B19 TiPt in Pmma, +2% biaxial strain in the (001) plane, other dimensions held / GGA-PBEsol / lowest optical phonon frequency at Γ (imaginary shown as negative) 66.68 cm⁻¹
Hf4TlInPbB2N in R3m / r²SCAN / K0 109 GPa
Ag6SbF12 in R-3, (10-11) slab, F termination above AgF / r²SCAN / surface formation energy 0.3 J/m2
Pa2GeAs3 in P-4m2 / r²SCAN / heat of formation -1.0 eV per atom
YAu4Bi in P6/mmm / r²SCAN / mean Bader charge on yttrium atoms 1.83 e / mean Bader charge on gold atoms -0.54 e / mean Bader charge on bismuth atoms 0.34 e
MgMn3I8 in R-3m / r2SCAN+U+rVV10 / energy separation to the next valence band of the same spin 0.00 eV
La2MgAg3Ga4 in P-4m2 / r²SCAN / ρλ figure of merit along the worst transport axis 20.6 ×10⁻¹⁶ Ω m²
C12H14I6N2 in P-1 / r2SCAN+rVV10 / electric field gradient Vzz at N -2.20 ×10²¹ V/m² / ηQ(N) 0.14 / magnitude of CQ(N) 1.09 MHz / highest pure quadrupole resonance frequency of nitrogen 0.853 MHz